tetragonal Mn3Ni4Ga (space group I4/mmm, #139)
functional: DFT (r2SCAN)
density of electronic states at ε_F: 0.38 per eV per atom

K2CdZn2S4 (space group C2/m)
functional: DFT (r2SCAN)
3p-projected electron count per S site in the occupied bands: 5.3
DOS-weighted average of E − E_VBM over occupied S 3p states: -2.23 eV

SbInF6 (space group R-3), -1.5% biaxial strain in the (0001) plane
functional: hybrid DFT (HSE06)
remark: doubtful: it relaxed to a cell whose proportions differ from the given one's by over 8%
m_e*: 0.54 m_0

Y2ZnNiB2N2 (space group P-4m2)
functional: HISS
theoretical energy gap: 0.0 eV

Pt3V2Se8 (space group Pbam)
functional: DFT (r2SCAN)
mean Bader charge on platinum atoms: -0.04 e
mean Bader charge on vanadium atoms: 1.43 e
mean Bader charge on selenium atoms: -0.34 e

trigonal BaMgZn2Ga2 (space group P-3m1, #164)
functional: DFT (r2SCAN)
colour parameter L*: 81
CIE a*: 1
b* (CIELAB color): -4
C* value in CIELAB color space: 4

monoclinic KSbS2(102) surface (space group C2/c, #15)
functional: r²SCAN+rVV10
surface ionization potential (IP): 4.5 eV

HfTaNbSi6 (space group P2)
functional: DFT-PBEsol
V/N: 15 A^3/atom

rhombohedral Nb2V3Ga (space group R-3m, #166)
functional: DFT (r2SCAN)
ρλ product along the least favorable axis: 11.5 ×10⁻¹⁶ Ω m²

triclinic Ta2Ni9Ir (space group P-1, #2)
functional: DFT (r2SCAN)
theoretical SOC-corrected band gap: 0.00 eV

tetragonal TbPd2Ge2 (space group I4/mmm, #139)
functional: DFT (r2SCAN)
orbital-resolved DOS at E_F for Tb 5d (eV⁻¹ per Tb atom): 0.67
orbital-resolved DOS at E_F for Pd 4d (eV⁻¹ per Pd atom): 0.35
orbital-resolved DOS at E_F for Ge 4s (eV⁻¹ per Ge atom): 0.047
orbital-resolved DOS at E_F for Ge 4p (eV⁻¹ per Ge atom): 0.34

monoclinic AgPdO2 (space group P2/m, #10)
functional: r²SCAN + spin-orbit coupling
valence-band spin splitting: 0.00 meV
linear-in-k valence-band spin-splitting parameter: 0.00 eV Å
energy separation of the spin-split conduction bands: 0.00 meV
CB spin-splitting coefficient α: 0.00 eV Å

film of R-3m Bi2Te2Se (0001) on P63mc CdSe (0001)A
functional: r²SCAN+rVV10 with HSE06 band edges
valence band lineup (Bi2Te2Se measured from CdSe): 0.771 eV
conduction band lineup (Bi2Te2Se measured from CdSe): -0.390 eV

orthorhombic Li5AsO (space group Pnma, #62)
functional: hybrid DFT (HSE06)
theoretical energy gap: 2.3 eV

rhombohedral Co2AuGe4 (space group R-3m, #166)
functional: DFT (r2SCAN)
η of the EFG at Co: 0.00

CrAlH6 (space group R-3)
functional: AK13
m_e*: 0.79 m_0